Simulation summary

At the r2SCAN+rVV10 level, LaOCl/MoO₃ bilayer shows an interface dipole of -0.0127 eV.